Compound & Space group & Functional & Remark & Result \\
\hline
Bi3SbTe6 & P-3m1, #164 & r2SCAN+rVV10 & - & conventional cell volume 335.0 Å³; number of formula units Z 1 \\
RbLi(NO3)2 & P-4m2, #115 & DFT (r2SCAN) & - & conventional cell volume 223.6 Å³; number of formula units Z 1 \\
Zr2Cu3AgGe4 & C222, #21 & DFT (PBEsol) & - & unit-cell volume 316.6 Å³; number of atoms in the cell 20 \\
tungsten triselenide (WSe3) & Pm-3m, #221 & DFT (r2SCAN) & - & unit-cell volume 119.1 Å³; number of formula units Z 1; volume per atom 29.77 Å³ \\
half-Heusler LuPtBi & F-43m, #216 & r2SCAN+rVV10 & - & volume of the unit cell 286.2 Å³; number of formula units Z 4 \\
BaAu4Sn & C2/m, #12 & DFT (r2SCAN) & - & cell volume (Z = 4) 579.8 Å³; volume per atom 24.16 Å³ \\
Cd2Zn2SeTe3 & P3m1, #156 & DFT (r2SCAN) & - & volume of the conventional unit cell 242.9 Å³; number of formula units Z 1; volume per atom 30.36 Å³ \\
Li5Hg2Bi5 & P4mm, #99 & DFT (PBE) & - & volume of the conventional unit cell 293.8 Å³; number of formula units Z 1; volume per atom 24.48 Å³ \\
SrCd2S3 & Cmmm, #65 & PET-OMat-S (machine-learned potential) & - & unit cell volume 321.6 Å³; number of atoms in the cell 12; volume per atom 26.80 Å³ \\
Os3Si7 & Im-3m, #229 & DFT (r2SCAN) & - & conventional cell volume (Z = 4) 600.8 Å³ \\
titanium (Ti) & P6/mmm, #191 & MEAM (force field) & - & unit cell volume 53.25 Å³; number of atoms in the cell 3 \\
Au2Ga2TeSe3 & C2, #5 & hybrid DFT (HSE06) & - & cell volume V 415.2 Å³; number of formula units Z 2 \\
Ta2NbWRu2 & Cmmm & DFT (PBEsol) & - & unit cell volume (Z = 2) 189.6 Å³ \\
PtZrSe4 & R-3m, #166 & r2SCAN+rVV10 & - & unit-cell volume (hexagonal axes, 18 atoms) 437.9 Å³ \\
Zr4N2SbS & P-6m2, #187 & r2SCAN+SOC & - & volume of the conventional unit cell (Z = 1) 129.7 Å³ \\
LiCu3TiSe4 & P-43m, #215 & DFT (PBE) & - & conventional cell volume 190.4 Å³; number of formula units Z 1; volume per atom 21.16 Å³ \\
V2CoIrSi2 & P-4m2 & hybrid DFT (HSE06) & - & cell volume 169.0 Å³; number of formula units Z 2 \\
TiCo4Ge3 & I4/mmm, #139 & PET-OMat-S (machine-learned potential) & - & unit cell volume (16 atoms) 199.1 Å³ \\
Ti2N2O & Cmc21 & DFT (PBEsol) & - & unit cell volume (20 atoms) 325.4 Å³; volume per atom 16.27 Å³ \\
KTl2MoF6 & Fm-3m & r2SCAN+U & - & volume of the unit cell 742.4 Å³; number of formula units Z 4 \\
YSe & P63mc & DFT (LDA) & - & unit-cell volume (4 atoms) 118.3 Å³ \\
LiThBiS & P4/nmm, #129 & DFT (r2SCAN) & - & unit cell volume (Z = 2) 199.8 Å³ \\
SiS2OF6 & P1 & r2SCAN+D4 & - & volume of the unit cell 169.4 Å³; number of atoms in the cell 10 \\
SrHgAs & P-6m2, #187 & DFT (r2SCAN) & - & unit cell volume 82.60 Å³; number of atoms in the cell 3; volume per atom 27.53 Å³ \\
Sc4S3 & Cmmm, #65 & DFT (r2SCAN) & - & unit cell volume 269.3 Å³; number of formula units Z 2 \\
Ag2NiPbO4 & P2/m, #10 & DFT (r2SCAN) & not the ground state & volume of the unit cell (8 atoms) 112.1 Å³ \\
InAl3PSb3 & Pmm2 & DFT (r2SCAN) & - & unit cell volume 225.8 Å³; number of atoms in the cell 8 \\
CuIF6 & R-3 & PET-MAD-S 1.6 (machine-learned potential) & - & unit-cell volume (hexagonal axes) 412.3 Å³; number of formula units Z 3; volume per atom 17.18 Å³ \\
Ba3In2 & C2/c, #15 & r2SCAN+rVV10 & - & cell volume 820.6 Å³; number of formula units Z 4 \\
As3NbO7 & C2221, #20 & DFT (PBEsol) & - & unit cell volume 567.7 Å³; number of formula units Z 4 \\
copper(I) ferrite (CuFeO2) & Amm2, #38 & r2SCAN+U & - & conventional cell volume 82.80 Å³; number of atoms in the cell 8 \\
inverse Heusler Fe2CoSi & - & hybrid DFT (HSE06) & - & cell volume (Z = 4) 186.9 Å³ \\